First-principles data

formula & symmetry & functional & result \\
\hline
Tl3In4GaI8 & R-3m & r2SCAN+rVV10 & mean Bader charge on thallium atoms 0.57 e; mean Bader charge on indium atoms 0.63 e; mean Bader charge on gallium atoms 0.57 e; mean Bader charge on iodine atoms -0.60 e \\
BaCrCl₄ & C2/m & r2SCAN+U+rVV10 & mean Bader charge on barium atoms 1.63 e; mean Bader charge on chromium atoms 1.36 e; mean Bader charge on chlorine atoms -0.75 e \\
HfCo₃P₂ & C2/m & DFT (r2SCAN) & mean Bader charge on hafnium atoms 1.83 e; mean Bader charge on cobalt atoms -0.07 e; mean Bader charge on phosphorus atoms -0.82 e \\
Y₃Au₂Zn₂Si₄ & Immm & DFT (r2SCAN) & mean Bader charge on yttrium atoms 1.77 e; mean Bader charge on gold atoms -1.82 e; mean Bader charge on zinc atoms -0.02 e; mean Bader charge on silicon atoms -0.40 e \\